Simulation summary

According to HISS+SOC, Sc3SeP2 (space group Immm, No. 71) has a cell volume V (12 atoms) of 228.5 Å³.
At the hybrid DFT (HSE06) level, Al3InN4 (space group Amm2) shows a cell volume V of 192.8 Å³, a number of formula units Z of 2 and a volume per atom of 12.05 Å³.
At the DFT (r2SCAN) level, NiKO (space group Fmmm, No. 69) shows a cell volume V of 920.6 Å³, a number of formula units Z of 16 and a volume per atom of 19.18 Å³.
At the DFT (r2SCAN) level, Ag13Ta12N11 (space group P-6m2) shows a cell volume V of 481.7 Å³ and a number of formula units Z of 1.
According to DFT (PBE), In4BiP3 (space group I4mm) has a cell volume V of 420.9 Å³, a number of atoms in the cell of 16 and a volume per atom of 26.31 Å³.
According to optB88-vdW, Cs2H2FI3 (space group Fmm2, No. 42) has a cell volume V (Z = 4) of 1130 Å³ and a volume per atom of 35.32 Å³.
At the DFT (r2SCAN) level, AlCdZr2 (space group P4/mmm, No. 123) shows a cell volume V (4 atoms) of 81.44 Å³.
At the DFT (LDA) level, B2 MnNi (space group Pm-3m, No. 221) shows a cell volume V of 22.62 Å³, a number of formula units Z of 1 and a volume per atom of 11.31 Å³.